Calculated properties

We ran r²SCAN, for the best-conducting or the mean polarisation on Ca3AuN (Pm-3m) (remark: above a zero of ε1 at 1.94 eV that is too damped to count) and found that its energy of the lowest plasmon for the best-conducting or the mean polarisation is 6.78 eV.